Simulation summary

r²SCAN+rVV10 predicts that Sc₃PdNi₂ (P4/mmm) has a conventional cell volume of 97.00 Å³ and a number of formula units Z of 1. DFT-PBEsol predicts that tungsten diboride (WB₂) (R3̄m) has a unit cell volume (hexagonal axes) of 162.9 Å³ and a number of formula units Z of 6. DFT-r2SCAN predicts that ordered Mg₀.₅Zn₀.₅F₂ (Cmmm) has a unit-cell volume (12 atoms) of 134.4 Å³ and a volume per atom of 11.20 Å³. DFT (LDA) predicts that TiMo₂ReSe₈ (P6̄m2) has a unit cell volume (Z = 1) of 233.5 Å³. DFT-HSE06 gives CaW₂O₇ (P312) a unit cell volume (10 atoms) of 232.8 Å³. rev-vdW-DF2 predicts that PbSn₄SeTe₄ (I4/mmm) has a conventional cell volume (Z = 2) of 663.0 Å³. r²SCAN+D3(BJ) gives ordered Cd₀.₅Zn₀.₅SnO₂ (Imm2) a volume of the conventional unit cell of 263.0 Å³, a number of atoms in the cell of 16 and a volume per atom of 16.44 Å³. DFT-PBEsol predicts that Li3SbSeS3 (Cm) has a unit cell volume (Z = 2) of 354.1 Å³. DFT-r2SCAN gives RbCrSe₂ (R3̄m) a unit-cell volume (hexagonal axes, Z = 3) of 298.2 Å³ and a volume per atom of 24.85 Å³. DFT-r2SCAN predicts that FeZr₂S₄ (Cm) has a cell volume of 279.0 Å³ and a number of atoms in the cell of 14. BEEF-vdW gives MgCuP (P4/nmm) a conventional cell volume of 92.18 Å³, a number of formula units Z of 2 and a volume per atom of 15.36 Å³. DFT-PBE gives HgZnS₂ (P3m1) a volume of the conventional unit cell of 93.57 Å³, a number of formula units Z of 1 and a volume per atom of 23.39 Å³. DFT-HSE06 predicts that lead dioxide (PbO₂) (C2/m) has a unit cell volume (Z = 6) of 264.7 Å³ and a volume per atom of 14.71 Å³. DFT-PBE predicts that Ta₂Nb₃Si₃B (P6₃/mcm) has a volume of the conventional unit cell of 267.7 Å³ and a number of formula units Z of 2. rSCAN gives hcp Ag (P63/mmc) a volume of the conventional unit cell (2 atoms) of 34.50 Å³ and a volume per atom of 17.25 Å³. SevenNet-l3i5 (machine-learned potential) predicts that Sc₂Mn₂N₃Cl₃ (P6̄m2) has a conventional cell volume (10 atoms) of 158.0 Å³. r²SCAN+U+rVV10 gives ordered MoOBr₀.₅Cl₂.₅ (Pc) a volume of the unit cell of 457.0 Å³ and a number of atoms in the cell of 20. DFT-PBE gives TaCrN₂ (P3m1) a cell volume (4 atoms) of 47.26 Å³. DFT-PBE predicts that ordered Zr₀.₅Ti₀.₅O₂ (I4̄m2) has a cell volume V (12 atoms) of 158.5 Å³. r²SCAN+D3(BJ)-ATM+SOC predicts that CH₄N₂O (Pnma) has a unit cell volume (32 atoms) of 256.1 Å³. DFT-r2SCAN gives BaYO(BO₃) (P3₁21) a volume of the conventional unit cell of 916.7 Å³ and a number of formula units Z of 9. PET-OMat-S (machine-learned potential) predicts that Ca₂FeTaO₆ (P4/mmm) has a unit cell volume (10 atoms) of 125.5 Å³. r²SCAN+U predicts that CsRbNpF₆ (P3̄1c) has a unit cell volume (18 atoms) of 447.7 Å³. DFT-r2SCAN predicts that Ho₃Os₄Ge₁₃ (Pm3̄n) has a cell volume (40 atoms) of 732.0 Å³. DFT-r2SCAN gives Y₂CuGe (Amm2) a volume of the conventional unit cell of 180.6 Å³ and a number of atoms in the cell of 8. PET-OMAD-S (machine-learned potential) predicts that YLuBi (P4/nmm) has a cell volume (Z = 2) of 166.0 Å³. DFT-r2SCAN gives wurtzite gallium phosphide (P6₃mc) a conventional cell volume (4 atoms) of 82.24 Å³. DFT-r2SCAN gives YAlO3 (P3m1) a cell volume (5 atoms) of 60.98 Å³. mBEEF gives VAu (P4/mmm) a volume of the conventional unit cell (2 atoms) of 29.59 Å³. PET-OMAD-S (machine-learned potential) gives PtBiS (P2₁3) a unit cell volume of 248.1 Å³ and a number of atoms in the cell of 12. rigid-ion Morse (force field) gives ordered Sn₀.₇₅Si₀.₂₅O₂ (Immm) a volume of the unit cell (24 atoms) of 265.3 Å³ and a volume per atom of 11.06 Å³. DFT-PBEsol predicts that PbBi₂O₆ (P3̄1m) has a unit cell volume of 143.4 Å³ and a number of formula units Z of 1.